HgNaKSe₂ (space group P2/c); r2SCAN+rVV10; conduction-band effective mass 8° off the bc-plane normal 0.25 m₀; b-axis electron effective mass 0.45 m₀; me* (8° from [001]) 0.55 m₀
MoBa₂O₅ (space group I4cm); r2SCAN meta-GGA; volumetric mass density 5.23 g/cm^3; energy above the convex hull of competing phases 89 meV/atom; E_coh per atom 5.72 eV/atom
LuZn3P3 (space group P63/mmc); HSE06 hybrid DFT; magnetization M 0.00 Bohr magnetons per atom
IrZnSr₂O₆ (space group P1̄); r2SCAN meta-GGA; average Bader charge of Sr 1.64 e; average Bader charge of Zn 1.44 e; average Bader charge of Ir 2.25 e; average Bader charge of O -1.16 e
Ga₂ZnIrSc₄ (space group R3̄m); r2SCAN meta-GGA; size of the Ga NMR quadrupolar coupling CQ 5.08 MHz; highest ν_NQR(Ga) 2.54 MHz
Ir₅Ac₂B₄ (space group Fmmm); r2SCAN meta-GGA; Ac 6d partial density of states at the Fermi level per eV per Ac atom 0.35; Ac 5f partial density of states at the Fermi level per eV per Ac atom 0.080; Ir 5d partial density of states at the Fermi level per eV per Ir atom 0.19; B 2p partial density of states at the Fermi level per eV per B atom 0.099
Ag₃SO₄F (space group P4̄3m); optB86b-vdW; theoretical minimum direct band gap 1.741 eV
FrPtS₂O₈ (space group P1̄); r2SCAN shifted to the HSE06 gap; refractive index extrapolated to infinite wavelength 1.93; electronic part of the relative permittivity (εel) 3.71; refractive index at 589 nm 2.23; birefringence in the long-wavelength limit 0.419; Δn at 589 nm 0.800; energy at which direct absorption first reaches 1 per micrometre 1.83 eV
MgGa2Te4 (space group I-4), holes; HSE06 + spin-orbit coupling; Seebeck coefficient at 900 K and a carrier concentration of 1e+18 cm⁻³ 657 μV/K; Seebeck coefficient at 900 K and a carrier concentration of 1e+19 cm⁻³ 460 μV/K; Seebeck coefficient at 900 K and a carrier concentration of 1e+20 cm⁻³ 266 μV/K; Seebeck coefficient at 900 K and a carrier concentration of 1e+21 cm⁻³ 104 μV/K
ZnHgTe2 (space group Pmn21), at 1 GPa; OFR2; mean atomic volume 30.4 Å³ per atom
NiMgLa₂O₅ (space group P2₁/m); r2SCAN+U; volumetric mass density 6.06 g/cm^3
chromium diiodide (CrI₂) (space group C2/m); r2SCAN+U+rVV10; average volume of chromium atoms by Bader partitioning 14.0 Å^3; average volume of iodine atoms by Bader partitioning 43.5 Å^3